{"compound": "TiO2(B)", "space_group": "C2/m", "method": "DFT-r2SCAN", "shortest distance from Ti to another atom [Å]": 1.770}